Simulation summary

According to r²SCAN, the Si_Ga–In_Ga pair in wurtzite gallium mononitride (#186) has a binding energy (positive if they attract) (In_Ga(0) + Si_Ga(+1) → In_Ga–Si_Ga(+1)) of 0.10 eV.
According to GW (G₀W₀@r²SCAN), HgAlInSe₂Te₂ (#5) has a calculated smallest direct gap of 1.867 eV.
At the HSE06 level, CdMnSSe (#25) (ferromagnetic) shows a net moment of 1.2 μB/atom.
According to r²SCAN, triclinic ditin pyrophosphate has an elastic constant (C24) of 3.5 GPa, an elastic constant (C25) of -2.7 GPa, an elastic constant (C26) of -9.0 GPa, an elastic constant (C34) of -4.3 GPa, an elastic constant (C35) of -8.6 GPa and an elastic constant (C36) of -5.3 GPa.
At the r²SCAN level, Tl₂Ni₂O₇ (#227) shows a net moment of 0.0 μB/atom.
At the r²SCAN+rVV10 with HSE06 band edges level, Si on Mo's site in 2H-MoS2 (P63/mmc) shows a transition level above valence band (0/-1) of 0.43 eV, a transition level below conduction band (0/-1) of 1.04 eV, a transition level above valence band (-1/-2) of 0.81 eV and a transition level below conduction band (-1/-2) of 0.66 eV.
According to r²SCAN+U, Sr₆AlMo₃O₁₄ (#5) has a volume of 13 Å³/atom.
At the r²SCAN level, Ca3Cu4Si2 (C2/m) shows an energy of formation of -0.3 eV/atom.
At the r²SCAN level, BaPtAg (#187) shows a volume of 27 Å³/atom.
According to rVV10, SnTi2Se6 (R-3) has a volume of 24 Å³/atom.
According to r²SCAN, a neutral Ti vacancy in TiNbN2 (P4/mmm) (Ti-rich) has a defect formation energy of 1.9 eV.
At the r²SCAN+rVV10 level, Ca₆TeSe₅ (#12) shows a volume of 27 Å³/atom.
According to r²SCAN, the (10-1) surface of Ca2NiZn (P21/m) (ending in 2 Ca over Zn) has an outer atoms move out from slab middle (Ca) of -0.02 Å.
At the r²SCAN level, Ta4CoGe (P4/mcc) shows an elastic constant (C11) of 384 GPa, an elastic constant (C12) of 147 GPa, an elastic constant (C13) of 133 GPa, an elastic constant (C33) of 402 GPa, an elastic constant (C44) of 133 GPa and an elastic constant (C66) of 133 GPa.
According to PBEsol+D3(BJ), AgInSnTeSe₃ (#1) (remark: doubtful: it includes the strain energy of another functional's geometry) has an energy of mixing from AgInSnTe4 and AgInSnSe4 in the I-4 structure of 4.914 meV/atom.
At the r²SCAN level, MgPtNiIn (#216) (under 4 GPa) shows a lattice constant a of 6.244 Å, a density of 10.72 g/cm³, a mean distance to the nearest neighbour of 2.704 Å, a shortest distance from In to its first shell of neighbours of 2.704 Å, a longest distance from In to its first shell of neighbours of 2.704 Å and a change in volume of -2.701 %.
According to r²SCAN, tetragonal strontium acetylide (remark: elastically unstable) has a density of 3.24 g/cm³. Measurements on SrC2 (I4/mmm) find a density of 3.285 g/cm³ (X-ray).
According to r²SCAN, BaZnO₂ (barium zinc oxide) (#152) has a shear modulus of 36 GPa and a Young's modulus of 97 GPa.
At the G₀W₀@PBE level, K3Ta2AsSe11 (Cc) (on the r2SCAN+rVV10 structure) shows a calculated least direct gap of 2.19 eV.
At the DSH level, Ga2S2Te (I41md) (+0.5% uniaxial strain along [100]) shows a calculated band gap of 3.5 eV.
According to r²SCAN shifted to the HSE06 gap, gordonite (MgAl₂(PO₄)₂(OH)₂·8H₂O) has a refractive index at long wavelengths of 1.53, an electronic permittivity of 2.34, a refractive index at 589 nm of 1.54, a birefringence at long wavelengths of 0.019, a birefringence at 589 nm of 0.019 and a Abbe number of 92. Measurements on it find a refractive index of 1.543 (gordonite, at 589 nm).
According to r²SCAN, the (11-20) surface of Nb2IrAl3 (P63/mmc) has a surface energy of 2.1 J/m2.
At the r²SCAN level, Nb₂Rh₂InBi (#122) shows an electrons per atom (filled shells, In 5p) of 2.3, a band centre from the valence band top (filled shells, In 5p) of -2.17 eV, an electrons per atom (filled shells, Bi 6s) of 1.6, a band centre from the valence band top (filled shells, Bi 6s) of -11.79 eV, an electrons per atom (filled shells, Bi 6p) of 3.4 and a band centre from the valence band top (filled shells, Bi 6p) of -3.55 eV.
At the r²SCAN+rVV10 level, Fe3Te2 (Ibam) shows a net moment of 0.0 μB/atom.
At the r²SCAN+rVV10 level, amorphous Ge18As11Te53Se18 (remark: a learned potential made the glass) shows a density of 5.141 g/cm³, a Young's modulus of 19.240 GPa, a mean coordination of 2.517, a mean bond length of 2.605 Å and a formation energy of 0.018 eV/atom.
According to r²SCAN+rVV10, Ac₂IrTe (#166) has a unscreened plasma energy of free electrons of 3.73 eV, a least unscreened plasma energy over polarisations of 3.67 eV, a lowest plasmon of 11.14 eV, an interband onset of 0.49 eV, a sunlight absorbed by an opaque piece of 62 % and a daylight through a 10 nm film of 43 %.
At the r²SCAN+rVV10 level, GeTe₂ (germanium ditelluride) (#43) shows a bulk over shear modulus of 1.82, a longitudinal sound speed of 2.49 km/s, a transverse sound speed of 1.40 km/s, a mean sound speed of 1.56 km/s, a Debye temperature of 140 K and a minimum lattice thermal conductivity of 0.27 W/(m K).
According to LDA, Al₅WCo₄ (#123) has a density of states within about 0.2 eV of the Fermi level of 0.624 states/eV per atom.
At the r²SCAN level, chalcopyrite CdSiSb₂ shows a Frohlich coupling (hole) of 0.065 and a Frohlich coupling (electron) of 0.037.
At the r²SCAN+U level, NaSr₂CrF₈ (#14) shows a bulk modulus of 55 GPa.
At the r²SCAN+U level, Co₅Cr₃O₁₆ (#8) shows a calculated whole band gap of the insulating spin of 1.79 eV.
At the revTPSS level, Sr₂LaPt (#129) shows a density of 5.24 g/cm³ and a states at Fermi level of 0.63 per eV per atom.